Formula & Symmetry & System & Method & Remark & Result \\
\hline
KDy(SeO4)2 & P-3 & - & DFT-HSE06 & 4f levels left out & theoretical band-gap energy 6.05 eV \\
single-layer ZrS$_{3}$ on a Bi(0001) electrode & - & - & r2SCAN+rVV10 & - & unrelaxed work of separation W$_{sep}$ 0.303 J/m²; vertical distance between the monolayer and the surface 3.29 Å; WF of the contact 4.07 eV; shift of the vacuum level caused by the 2D overlayer 0.680 eV \\
tetragonal scheelite BiVO$_{4}$ & I4$_{1}$/a & native vanadium interstitial & DFT-HSE06 & - & ε(2+/0) − E$_{v}$ 2.25 eV; E$_{c}$ − ε(2+/0) 1.04 eV \\
Ba$_{3}$AuP & P2$_{1}$/m & - & r2SCAN+rVV10 & - & density of electronic states at ε$_{F}$ 0.58 per eV per atom \\